Simulation summary

- monoclinic CoPS (space group P2_1/c), (010) surface plane, t_film = 8.0 Å: r2SCAN+rVV10 surface energy σ 1.81 J/m^2
- orthorhombic BaAg2TiS4 (barium silver titanium sulfide) (space group I222): r2SCAN dimensionless Fröhlich coupling strength for electrons 2.07, stabilisation energy of the electron polaron 44 meV, electron effective mass including polaronic renormalisation 1.4 m0, Fröhlich polaron coupling constant for holes 1.22, E_b (hole polaron) 26 meV, hole effective mass including the polaron correction 0.45 m0
- CoIrO4 (space group Cmmm): r2SCAN+U shear modulus 84.1 GPa, tensile modulus 218 GPa, Poisson coefficient 0.30, mass per unit volume 8.37 g/cc, inverse volume compressibility 173 GPa, universal elastic anisotropy (A_U) 2.2
- interface of In0.25Al0.3125Ga0.4375N with Al0.5Ga0.5N on GaN(0001): HSE06+SOC ΔE_c (second layer relative to the first layer) 0.899 eV, theoretical E_g(first layer) 2.904 eV, theoretical E_g(second layer) 4.121 eV